At the r2SCAN+rVV10 level, C₁₃H₁₁FeN₂O₉ (space group P1̄, no. 2) shows a unit cell volume of 703.4 Å³ and a number of formula units Z of 2. According to DFT-PBE, CrNbO₂S₂ (space group Cmmm, no. 65) has a cell volume (Z = 2) of 173.6 Å³. At the MACE-MPA-0 (machine-learned potential) level, AsAu₂O₈P (space group P4̄, no. 81) shows a cell volume V of 169.1 Å³ and a number of formula units Z of 1. According to DFT-r2SCAN, Re3N (space group P63/mmc) has a volume of the conventional unit cell (Z = 2) of 98.08 Å³. According to rev-vdW-DF2, HfW2O8 (space group P-3m1) has a unit cell volume of 178.2 Å³ and a number of formula units Z of 1. According to OFR2, AlPtSr₂ (space group R3m, no. 160) has a unit-cell volume (hexagonal axes, Z = 3) of 397.8 Å³. At the DFT-PBE level, omega-Ti shows a volume of the unit cell of 51.30 Å³ and a number of atoms in the cell of 3. At the PET-MAD-S 1.6+D3(BJ) (machine-learned potential) level, Ra4Sr2Se3S3 (space group C2) shows a unit-cell volume of 823.3 Å³ and a number of formula units Z of 2. At the PET-OMat-S (machine-learned potential) level, AgCl₆CuInTl (space group R3, no. 146) shows a volume of the unit cell (hexagonal axes) of 885.6 Å³, a number of formula units Z of 3 and a volume per atom of 29.52 Å³. At the PET-OMat (a learned potential that was trained on PBE), at its own relaxed structure and not DFT's level, AlNiY (space group P6̄2m, no. 189) shows a conventional cell volume of 163.3 Å³, a number of atoms in the cell of 9 and a volume per atom of 18.15 Å³. At the r2SCAN+rVV10 level, C₁₂H₁₀N₂S₂Sn (space group P1̄, no. 2) shows a unit cell volume (54 atoms) of 613.4 Å³. According to DFT-r2SCAN, CaGeMg₄Tl₂ (space group P4/mmm, no. 123) has a cell volume V (Z = 1) of 198.3 Å³. According to DFT-HSE06, BiGd₂O₂ (space group I4/mmm, no. 139) has a unit cell volume (Z = 2) of 209.1 Å³. At the DFT-r2SCAN level, Mg₁₄TiY (space group Pm, no. 6) shows a conventional cell volume (16 atoms) of 367.2 Å³. At the r2SCAN+rVV10 level, CO₄Ti (space group Fdd2, no. 43) shows a conventional cell volume of 1084 Å³ and a number of formula units Z of 16. According to DFT-r2SCAN, PdV (space group P4/mmm, no. 123) has a unit-cell volume (2 atoms) of 27.75 Å³ and a volume per atom of 13.87 Å³.